Calculated properties

Calculations on Ac₂AgAu₃ (Pmm2) with r²SCAN yield a plasma frequency of 4.87 eV, a rms Fermi velocity of 6.67 ×10⁵ m/s, a resistivity times mean free path of 14.7 ×10⁻¹⁶ Ω m², a lowest plasma frequency of 3.98 eV, a highest plasma frequency of 5.27 eV and a resistivity times mean free path along best axis of 12.8 ×10⁻¹⁶ Ω m².

Calculations on Ru₄Al₃Si (P4/mmm) with r²SCAN yield a plasma frequency of 6.74 eV, a rms Fermi velocity of 5.95 ×10⁵ m/s, a resistivity times mean free path of 7.51 ×10⁻¹⁶ Ω m², a lowest plasma frequency of 5.42 eV, a highest plasma frequency of 7.31 eV and a resistivity times mean free path along best axis of 6.65 ×10⁻¹⁶ Ω m².